DFT results

crystal; space group; method; remark; result
Ca2ZnSn; Fm-3m; AM05; -; conventional cell volume (Z = 4) 412.8 Å³
MgScHfFe; P4mm; PBEsol; -; "volume of the conventional unit cell 75.00 Å³; number of atoms in the cell 4"
Ti2Ta2Ru5Ni; P4mm; PBEsol; -; "volume of the unit cell 142.7 Å³; number of atoms in the cell 10"
Ba4YRu3O12; Cm; r2SCAN; -; "unit cell volume 582.0 Å³; number of formula units Z 2; volume per atom 14.55 Å³"
PbNbSe2; P-6m2; r2SCAN; -; "cell volume 98.56 Å³; number of formula units Z 1"
Ca2Re2O7; Cmc21; r2SCAN; -; "conventional cell volume 546.9 Å³; number of atoms in the cell 44"
SrTaNO2; Ama2; PBEsol; -; "unit-cell volume (Z = 8) 516.4 Å³; volume per atom 12.91 Å³"
PbMgSe2; R3m; rVV10; -; cell volume V (hexagonal axes, 12 atoms) 358.8 Å³
Cs4Mg3MnF12; R-3m; PBE+U; -; unit-cell volume (hexagonal axes, Z = 3) 1016 Å³
La2Au; Pnma; r2SCAN; -; conventional cell volume (12 atoms) 367.2 Å³
Sr5S4Se; C2/m; PBEsol; -; unit cell volume (20 atoms) 546.3 Å³
NaPaF6; Fm-3m; r2SCAN; -; unit cell volume (Z = 4) 670.1 Å³
Ta5Nb; Cmmm; PBEsol; -; "unit cell volume (12 atoms) 211.6 Å³; volume per atom 17.63 Å³"
LiClO4; Pnma; rVV10; -; "conventional cell volume 283.0 Å³; number of formula units Z 4; volume per atom 11.79 Å³"
Pb2HfSnO6; Pmm2; PBE; -; "unit-cell volume 146.2 Å³; number of atoms in the cell 10; volume per atom 14.62 Å³"
Sc4Rh8Zn2CdGa; I4/mmm; r2SCAN; -; volume of the unit cell (Z = 2) 487.5 Å³
CuCdO2; P3m1; MACE-MPA-0 (machine-learned potential); -; "volume of the conventional unit cell 56.86 Å³; number of formula units Z 1; volume per atom 14.22 Å³"
W2GeSiO8; P-4m2; PBEsol; -; "unit cell volume 301.4 Å³; number of formula units Z 1; volume per atom 25.12 Å³"
Mn2FeCoNi; Cmmm; r2SCAN; -; "unit cell volume (Z = 4) 247.4 Å³; volume per atom 12.37 Å³"
Y3Cu2Al; P4/mmm; r2SCAN; -; "unit cell volume 130.2 Å³; number of formula units Z 1; volume per atom 21.70 Å³"
ScCuIn; Pmma; r2SCAN; -; "unit-cell volume 333.9 Å³; number of formula units Z 6"
SnGe3Te4; R-3m; r2SCAN; -; "cell volume V (hexagonal axes) 672.4 Å³; number of formula units Z 3; volume per atom 28.01 Å³"
ZrNi3; Pm-3m; PBE; -; "unit-cell volume (Z = 1) 52.84 Å³; volume per atom 13.21 Å³"
SrPdPt3Ag; R3m; PET-OMAD-S (machine-learned potential); -; "cell volume (hexagonal axes) 323.2 Å³; number of formula units Z 3"
Pd3In2CuSn2; Pmm2; MACE-MPA-0 (machine-learned potential); doubtful: it relaxed to a cell whose proportions differ from the given one's by over 8%; unit cell volume (Z = 1) 159.0 Å³
CdMg3O4; R-3m; HSE06; -; "unit cell volume (hexagonal axes) 245.0 Å³; number of formula units Z 3"
Ca5YGe3; Imm2; r2SCAN; -; "unit-cell volume 537.8 Å³; number of formula units Z 2"
AgAuIn2S4; I-4; PBEsol; -; "cell volume V 379.5 Å³; number of formula units Z 2"
GaAlPN; P3m1; vdW-DF3-opt2; -; "volume of the conventional unit cell (4 atoms) 62.81 Å³; volume per atom 15.70 Å³"
PtPdAgAl; P4mm; PET-OMat-S (machine-learned potential); -; "cell volume 62.00 Å³; number of atoms in the cell 4"
GaBNP; P-6m2; PET-OMAD-S+D3(BJ) (machine-learned potential); -; "volume of the conventional unit cell 59.60 Å³; number of formula units Z 1"
CaLa2Zn3; P4/mmm; r2SCAN; -; unit cell volume (6 atoms) 155.6 Å³